{"compound": "Ca₅Pd₂Ga", "space_group": "I4/mcm", "method": "DFT-r2SCAN", "absorption of a small sphere in water (400 to 700 nm) [μm²/μm³]": 34, "absorption of a small sphere in water (700 to 1350 nm) [μm²/μm³]": 5.3}
{"compound": "SrLa₂P", "space_group": "R3m", "method": "r²SCAN+rVV10", "absorption of a small sphere in water (400 to 700 nm) [μm²/μm³]": 27, "absorption of a small sphere in water (700 to 1350 nm) [μm²/μm³]": 9.4}
{"compound": "Zr6TiAs2", "space_group": "P-62m", "method": "DFT-r2SCAN", "absorption of a small sphere in water (400 to 700 nm) [μm²/μm³]": 16, "absorption of a small sphere in water (700 to 1350 nm) [μm²/μm³]": 4.0}
{"compound": "ScNiSi", "space_group": "Pnma", "method": "DFT-r2SCAN", "absorption of a small sphere in water (400 to 700 nm) [μm²/μm³]": 15, "absorption of a small sphere in water (700 to 1350 nm) [μm²/μm³]": 6.7}